DFT results

At the AM05 level, Rb<sub>2</sub>PNO<sub>6</sub> (Pm, No. 6) shows a volume of the conventional unit cell (Z = 1) of 199.1 Å³.

According to DFT-PBEsol, HfW<sub>2</sub>TiO<sub>8</sub> (Imm2, No. 44) has a volume of the conventional unit cell of 271.0 Å³ and a number of formula units Z of 2.

According to DFT (r2SCAN), Cu2BeGeTe4 (I-42m) has a volume of the conventional unit cell of 411.0 Å³, a number of formula units Z of 2 and a volume per atom of 25.69 Å³.

According to DFT (r2SCAN), Nb6Cu5Rh (C2/m) has a volume of the conventional unit cell (Z = 2) of 358.3 Å³ and a volume per atom of 14.93 Å³.

According to DFT (r2SCAN), Ca<sub>2</sub>CdAs<sub>2</sub> (Cmc2<sub>1</sub>, No. 36) has a volume of the conventional unit cell (20 atoms) of 509.6 Å³ and a volume per atom of 25.48 Å³.

At the hybrid DFT (HSE06) level, AgGaTe<sub>2</sub> (P-4m2, No. 115) shows a volume of the conventional unit cell (4 atoms) of 123.3 Å³ and a volume per atom of 30.83 Å³.

At the hybrid DFT (HSE06) level, In<sub>7</sub>AlSb<sub>8</sub> (F-43m, No. 216) shows a volume of the conventional unit cell (64 atoms) of 2194 Å³.

According to PET-MAD-S 1.6+D3(BJ) (machine-learned potential), Li2TaNbO6 (R3) has a volume of the conventional unit cell (hexagonal axes) of 310.5 Å³ and a number of formula units Z of 3.

At the LAK level, SrZn<sub>2</sub>GaGe (I4mm, No. 107) shows a volume of the conventional unit cell of 209.7 Å³ and a number of formula units Z of 2.

At the DFT-PBEsol level, RbCuTe (P-6m2) shows a volume of the conventional unit cell of 90.07 Å³, a number of formula units Z of 1 and a volume per atom of 30.02 Å³.

According to DFT (r2SCAN), Co<sub>2</sub>SnGe (P-6m2, No. 187) has a volume of the conventional unit cell of 60.24 Å³ and a number of atoms in the cell of 4.

According to HISS+SOC, IrAgNi<sub>2</sub>Al<sub>4</sub> (R-3m, No. 166) has a volume of the conventional unit cell (hexagonal axes, Z = 3) of 316.1 Å³.

According to DFT (r2SCAN), Na<sub>2</sub>PtIn (P6<sub>3</sub>/mmc, No. 194) has a volume of the conventional unit cell (8 atoms) of 179.0 Å³.

At the DFT (r2SCAN) level, zinc-blende ZnS (F-43m, No. 216) shows a volume of the conventional unit cell (8 atoms) of 156.6 Å³.

According to r²SCAN-L, HfAl<sub>2</sub>Ga<sub>6</sub> (P6/mmm, No. 191) has a volume of the conventional unit cell (Z = 1) of 154.3 Å³.

At the r²SCAN+rVV10 level, BaSrBe4N4 (I4/mcm) shows a volume of the conventional unit cell of 504.4 Å³ and a number of formula units Z of 4.

At the r²SCAN+rVV10 level, Pt<sub>2</sub>VS<sub>6</sub> (P-1, No. 2) shows a volume of the conventional unit cell (Z = 2) of 349.2 Å³ and a volume per atom of 19.40 Å³.

At the DFT (r2SCAN) level, TbTmCF2 (P3m1) shows a volume of the conventional unit cell of 71.60 Å³ and a number of atoms in the cell of 5.

At the DFT (r2SCAN) level, Ti4Mo3Zn (P4/mmm) shows a volume of the conventional unit cell (Z = 1) of 125.7 Å³ and a volume per atom of 15.71 Å³.

At the DFT (LDA) level, La<sub>2</sub>ScAlO<sub>6</sub> (P-6m2, No. 187) shows a volume of the conventional unit cell of 137.7 Å³, a number of formula units Z of 1 and a volume per atom of 13.77 Å³.

According to PET-OMat-S (machine-learned potential), GaAlNAs (P3m1) has a volume of the conventional unit cell of 68.19 Å³ and a number of formula units Z of 1.

At the DFT-PBEsol level, Fe<sub>3</sub>ZnGe<sub>2</sub> (P6/mmm, No. 191) shows a volume of the conventional unit cell of 83.62 Å³, a number of formula units Z of 1 and a volume per atom of 13.94 Å³.

According to MACE-MPA-0 (machine-learned potential), MoSnS4 (Cmmm) has a volume of the conventional unit cell (Z = 2) of 259.0 Å³.

At the DFT (r2SCAN) level, BaSr2CaMg4Co4Ge8 (I4/mmm) shows a volume of the conventional unit cell of 811.1 Å³ and a number of formula units Z of 2.

At the r²SCAN+D3(BJ) level, SbTeSe4 (C2/m) shows a volume of the conventional unit cell of 324.4 Å³, a number of atoms in the cell of 12 and a volume per atom of 27.03 Å³.

At the DFT-PBE level, TlNa2 (P6/mmm) shows a volume of the conventional unit cell (3 atoms) of 88.67 Å³ and a volume per atom of 29.56 Å³.

At the r²SCAN+D3(BJ) level, 1T-TiTe<sub>2</sub> shows a volume of the conventional unit cell of 80.96 Å³, a number of formula units Z of 1 and a volume per atom of 26.99 Å³.

According to r²SCAN-L, In<sub>5</sub>SbAs<sub>4</sub> (I4/mmm, No. 139) has a volume of the conventional unit cell of 486.9 Å³ and a number of formula units Z of 2.

At the DFT (r2SCAN) level, Rh2Pt8Si5 (I4/mmm) shows a volume of the conventional unit cell of 454.2 Å³ and a number of formula units Z of 2.

According to WC, B<sub>2</sub>SbAs (P-4m2, No. 115) has a volume of the conventional unit cell of 62.84 Å³, a number of atoms in the cell of 4 and a volume per atom of 15.71 Å³.

According to r²SCAN+rVV10, Cs2SnSe3 (Cmcm) has a volume of the conventional unit cell of 895.2 Å³ and a number of formula units Z of 4.

At the mBEEF level, SnTaO<sub>3</sub> (C2, No. 5) shows a volume of the conventional unit cell (Z = 4) of 336.7 Å³.